Simulation summary

1. ZrB12 (Fm-3m): revPBE conventional cell volume (52 atoms) 410.8 Å³, volume per atom 7.900 Å³
2. PbCd3Se2S2 (Pmm2): HSE06 conventional cell volume 236.9 Å³, number of atoms in the cell 8
3. MnNi6Hg (P4/mmm): LDA conventional cell volume (8 atoms) 89.86 Å³, volume per atom 11.23 Å³
4. ZrTi2InB (P4/mmm): r2SCAN+SOC conventional cell volume 87.51 Å³, number of atoms in the cell 5, volume per atom 17.50 Å³
5. CdZnW4O10 (Amm2): PBEsol conventional cell volume (32 atoms) 439.2 Å³
6. TaIr3In2 (P4/mmm): r2SCAN conventional cell volume (Z = 1) 99.12 Å³
7. SrCa (P4/nmm): r2SCAN conventional cell volume (4 atoms) 198.8 Å³
8. AgCu2PO4 (P1): r2SCAN+rVV10 conventional cell volume (80 atoms) 929.6 Å³
9. MoP2O6 (P21/m): r2SCAN conventional cell volume 514.8 Å³, number of atoms in the cell 36
10. Fe7O8 (P-1): r2SCAN+U conventional cell volume (30 atoms) 316.8 Å³
11. BaPdC2O6 (R-3m): r2SCAN conventional cell volume (hexagonal axes, Z = 3) 388.5 Å³
12. InAl6Sb3As4 (C2/m): HSE06 conventional cell volume 587.5 Å³, number of atoms in the cell 28
13. HfWCSi (R3m): r2SCAN conventional cell volume (hexagonal axes, 12 atoms) 170.8 Å³
14. HfPtSSe3 (P3m1): HSE06+D3 conventional cell volume 137.6 Å³, number of atoms in the cell 6, volume per atom 22.93 Å³
15. MnZn (Pm-3m): PBE conventional cell volume 26.73 Å³, number of formula units Z 1
16. PbGa2O4 (Ama2): PBE conventional cell volume (28 atoms) 444.1 Å³, volume per atom 15.86 Å³
17. β1-Ni3Si: PBEsol conventional cell volume (4 atoms) 41.46 Å³
18. TaNbW6 (Pmmm): PET-OMat-S (machine-learned potential) conventional cell volume 132.9 Å³, number of formula units Z 1, volume per atom 16.62 Å³
19. γ-TiAl: PET-OMAD-S (machine-learned potential) conventional cell volume 31.55 Å³, number of formula units Z 1
20. TiCrC2 (P4/mmm): PBE conventional cell volume 37.63 Å³, number of atoms in the cell 4
21. YAgAu3In (R3m): PET-OMat-S (machine-learned potential) conventional cell volume (hexagonal axes, 18 atoms) 371.5 Å³
22. Cu2Ru2O5 (P-1): r2SCAN conventional cell volume 223.0 Å³, number of formula units Z 2
23. ZrW2VC4 (C2/m): vdW-DF2 conventional cell volume 182.8 Å³, number of atoms in the cell 16
24. RbMgBiCl6 (P312): MACE-MPA-0 (machine-learned potential) conventional cell volume (9 atoms) 307.6 Å³
25. La2ScAlO6 (C2/m): SevenNet-l3i5 (machine-learned potential) conventional cell volume 246.9 Å³, number of formula units Z 2
26. orthorhombic FeSi2: RPBE conventional cell volume 609.6 Å³, number of atoms in the cell 48
27. Sr2H3Cl (P-3m1): r2SCAN+rVV10 conventional cell volume (Z = 1) 99.90 Å³
28. CsSbTe2 (R3m): r2SCAN conventional cell volume (hexagonal axes) 479.2 Å³, number of formula units Z 3, volume per atom 39.93 Å³
29. InSb3S6 (R3m): PBE+D3(BJ) conventional cell volume (hexagonal axes, Z = 3) 697.1 Å³
30. HfZrC2 (P4/mmm): PET-MAD-S 1.6 (machine-learned potential) conventional cell volume 51.32 Å³, number of formula units Z 1, volume per atom 12.83 Å³
31. Li2Ta7C6N2 (C2/m): r2SCAN conventional cell volume 387.9 Å³, number of formula units Z 2
32. Cu3Se2 (R32): PBEsol conventional cell volume (hexagonal axes, 15 atoms) 242.9 Å³, volume per atom 16.19 Å³